First-principles data

Crystal & Symmetry & Method & Remark & Result \\
\hline
In$_5$Rh$_2$Ba & Immm, #71 & PET-OMAD-S (machine-learned potential) & - & volume of the conventional unit cell 376.5 Å³; number of formula units Z 2 \\
Al$_3$ScN$_4$ & R3m, #160 & r²SCAN+D3(BJ)-ATM & - & unit cell volume (hexagonal axes) 271.4 Å³; number of formula units Z 3 \\
KSbO$_2$ & C2/c, #15 & DFT-PBEsol & - & conventional cell volume (Z = 4) 297.4 Å³; volume per atom 18.59 Å³ \\
Bi & Fm-3m & DFT-PBE & doubtful & unit cell volume (4 atoms) 126.9 Å³ \\